First-principles data

Formula; Space group; Method; DOS effective mass m_d* of the conduction band [mₑ]; Effective conduction band density of states (300 K) [cm^-3]; Energy offset of the second conduction band from the first [eV]; Hole effective mass m_p* [mₑ]; DOS effective mass m*_DOS (holes) [mₑ]; N_v at 300 K [cm^-3]
orthorhombic ordered Cd0.25Zn0.75Se; Amm2; r²SCAN+rVV10; 0.12; 1e+18; 1.30; 0.61; 0.91; 2.2e+19
rhombohedral KBrO3; R3m; r2SCAN; 1.3; 3.9e+19; 0.00; 1.7; 1.7; 5.5e+19